Ag2ScSi2 in I4/mmm / PET-OMat-S (machine-learned potential) / elastic modulus C44 37.55 GPa / Poisson's ratio (Hill) 0.335 / polycrystalline P-wave velocity 5.011 km/s / transverse acoustic velocity vT in polycrystalline form 2.496 km/s / θD^el 320.1 K
Ni4Au5 in I4/mmm / SevenNet-0 (machine-learned potential) (remark: doubtful: it relaxed to a cell whose proportions differ from the given one's by over 8%) / elastic modulus C44 35.55 GPa / Poisson's ratio (Hill) 0.429 / polycrystalline P-wave velocity 3.491 km/s / transverse acoustic velocity vT in polycrystalline form 1.230 km/s / θD^el 168.9 K